Computed values

- Br6GeZn (R3): PBEsol+D3 unit cell volume (hexagonal axes) 638.1 Å³, number of atoms in the cell 24
- Mn6Sc2O9 (P-31m): r2SCAN conventional cell volume (17 atoms) 192.6 Å³